| Crystal | Symmetry | System | Functional | Remark | Result |
|---|---|---|---|---|---|
| FeNiAs | P-62m | - | PBEsol+SOC | not the ground state | calculated bandgap energy 0.00 eV |
| ScZrCu₄Al₂ | P4/mmm | - | r2SCAN | - | reflectivity at 450 nm 34 %; reflectivity at 550 nm 43 %; reflectivity at 633 nm 49 %; reflectivity at 650 nm 50 % |
| Ti2NbPt3 | Imma | - | r2SCAN | - | net magnetic moment μ 0.17 Bohr magnetons per atom |
| AgBO₂ | C2/c | - | r2SCAN+rVV10 | - | shortest B–O distance 1.47 Å; shortest Ag–O distance 2.18 Å |
| Ti₃Ni₅ | Ibam | - | r2SCAN | - | interband ε2 averaged over 800–2500 nm 34 |
| CaAl₂SiO₆ | C2/c | - | r2SCAN | - | pressure coefficient of the band gap dE_g/dP 58.8 meV/GPa; calculated slope of Eg versus the natural logarithm of volume -3.25 eV; calculated slope of the minimum direct gap vs. ln(V/V0) -3.92 eV; bulk modulus B 55.4 GPa |
| VFeRhIr | I-4m2 | - | r2SCAN | - | bulk modulus 242 GPa |
| HfTiO₄ | I4₁/amd | - | PBEsol | - | lattice thermal conductivity at 300 K, averaged over x, y and z 2.396 W/(m K); κL perpendicular to c at 300 K 2.192 W/(m K); lattice thermal conductivity in the c direction at 300 K 2.806 W/(m K); average lattice thermal conductivity of the isotopically pure crystal at 300 K 2.399 W/(m K) |
| ZrTi₃In₂N₂ | P3m1 | - | r2SCAN | - | plasma frequency 2.97 eV; rms band velocity at the Fermi level 3.37 ×10⁵ m/s; product of resistivity and mean free path 21.4 ×10⁻¹⁶ Ω m²; minimum plasma frequency 2.21 eV; highest plasma frequency ωp in any direction 3.29 eV; ρλ product along the best axis 17.5 ×10⁻¹⁶ Ω m² |
| YbPd2Pt | P4/mmm | -0.8% biaxial strain in the (001) plane | r2SCAN+D3(BJ)-ATM | - | average Fermi velocity 0.722 10⁵ m/s; E_strain 1.411 meV atom⁻¹; mean biaxial stress (tension positive) -1.545 GPa |
| Ni₁₂Pt₃Al | P4/mmm | - | r2SCAN | - | Ni 3d PDOS at EF (states/eV/Ni atom) 1.25; Pt 5d PDOS at EF (states/eV/Pt atom) 0.54; Al 3p PDOS at EF (states/eV/Al atom) 0.24 |
| Au3Cu5 | Cmmm | +2.4% biaxial strain in the (001) plane, other dimensions held | MACE-MPA-0 (machine-learned potential) | - | lowest optical phonon frequency at Γ (imaginary shown as negative) 56.24 cm⁻¹ |